First-principles data

AlHf<sub>3</sub>Pd<sub>4</sub> (P4/mmm, #123) by r2SCAN → average atomic basin volume of hafnium from Bader analysis 14.1 Å³, average atomic basin volume of palladium from Bader analysis 21.3 Å³, average atomic basin volume of aluminum from Bader analysis 9.1 Å³
Sr<sub>3</sub>Si<sub>0.25</sub>Ge<sub>0.75</sub>O (Pnma, #62), random solid solution by HSE06 → calculated band gap with SOC 0.67 eV, calculated bowing constant of the band gap 0.07 eV